Simulation summary

* Ta3N5 (Cmcm): r2SCAN+rVV10 cell volume (Z = 4) 407.0 Å³
* IrNiSr (Imma): HSE06 cell volume 213.4 Å³, number of formula units Z 4, volume per atom 17.78 Å³
* I4KLa (P4/mmm): BEEF-vdW cell volume (6 atoms) 271.1 Å³, volume per atom 45.19 Å³
* TiWC2 (R-3m): r²SCAN cell volume (hexagonal axes, 12 atoms) 122.3 Å³
* Ge5O24SiZn12 (P1): r2SCANh cell volume (42 atoms) 548.1 Å³
* ScSn2 (Fd-3m): PBEsol cell volume (Z = 8) 604.7 Å³
* FeB-type CuLa: PBEsol cell volume (Z = 4) 187.9 Å³
* LuNaTe2 (R-3m): vdW-DF-C09 cell volume (hexagonal axes) 355.8 Å³, number of formula units Z 3, volume per atom 29.65 Å³
* cubic Laves phase HfV2: RPBE cell volume 402.1 Å³, number of formula units Z 8, volume per atom 16.75 Å³
* CrF8V (C2/m): r2SCAN+U+rVV10 cell volume 557.6 Å³, number of formula units Z 4
* Bi2ClLuO4 (P4/mmm): revTPSS (remark: doubtful: the result may have an error that comes from the set-up or the analysis) cell volume (Z = 1) 124.9 Å³, volume per atom 15.61 Å³
* Cu2Fe5Ni (R-3m): PBEsol cell volume (hexagonal axes, 24 atoms) 270.4 Å³, volume per atom 11.27 Å³
* C2NbSi (Pmn21): PET-OMat-S (machine-learned potential) cell volume (Z = 2) 98.59 Å³, volume per atom 12.32 Å³
* K2S3 (Cmc21): r2SCAN+rVV10 cell volume (Z = 4) 527.0 Å³
* AgCu4 (C2/m): EAM (force field) cell volume 133.5 Å³, number of formula units Z 2
* DyN3Zr2 (P-3m1): optB86b-vdW+U (remark: doubtful: the cell isn't fully relaxed) cell volume (6 atoms) 76.84 Å³